Simulation summary

## LaGaN (space group R-3m), (10-11) surface, ending in Ga over N
DFT (r2SCAN) results
surface energy: 1.1 J/m^2

## YBi₁₅O₂₄ (space group Pm), (010)-oriented surface
DFT (r2SCAN) results
remark: may be polar
surface energy: 0.5 J/m^2

## Sr₆SeTe₅ (space group C2/m), (010)-oriented surface, t_film = 13.9 Å
DFT (r2SCAN) results
surface energy: 0.6 J/m^2

## CaCr2Se4 (space group P2/m), (111) surface
DFT (r2SCAN) results
surface energy: 0.5 J/m^2

## Co3Ga2Ge (space group Cmmm), (151) surface
DFT (r2SCAN) results
surface energy: 1.5 J/m^2

## Sr₂CuGeSi₂ (space group Fmmm), (011)-oriented surface
DFT (r2SCAN) results
surface energy: 1.0 J/m^2

## YCuZn₄ (space group P6̄m2), (213̄1)-oriented surface
DFT (PBEsol) results
surface energy: 1.5 J/m^2

## Fe₅Co₃ (space group Im3̄m), (110)-oriented surface
RPBE results
surface energy: 2.2 J/m^2

## Cs4In3AlTe8 (space group Cc), (111) surface
r2SCAN+rVV10 results
surface energy: 0.3 J/m^2

## LiLu₄Ge₄ (space group Pnma), (101)-oriented surface
DFT (r2SCAN) results
surface energy: 1.3 J/m^2

## L12 Sc₃In, (100)-oriented surface
DFT (r2SCAN) results
surface energy: 1.2 J/m^2

## V₈AlGe₂ (space group C2/m), (100)-oriented surface, t_film = 10.8 Å
DFT (PBEsol) results
surface energy: 2.3 J/m^2

## SrSnSe₂ (space group Fd3̄m), (210)-oriented surface
r2SCAN+rVV10 results
surface energy: 0.5 J/m^2

## Ca₂PtAu (space group P4/mmm), (110)-oriented surface, t_film = 5.0 Å
optB88-vdW results
remark: doubtful: it includes the strain energy of another functional's geometry
surface energy: 0.8 J/m^2

## CoGe2 (space group Cmce), (111) surface, no spin
DFT (r2SCAN) results
surface energy: 1.2 J/m^2

## BaAs₂ (space group Pc), (010)-oriented surface
r2SCAN+rVV10 results
remark: may be polar
surface energy: 0.7 J/m^2